First-principles data

According to LDA, O₆TiZr₂ [P3̄m1] has a unit cell volume of 90.06 Å³ and a number of formula units Z of 1.
At the PBEsol level, Ag₄Hg₂S₃SeSn₂Te₄ [Cm] shows a unit cell volume (32 atoms) of 915.4 Å³.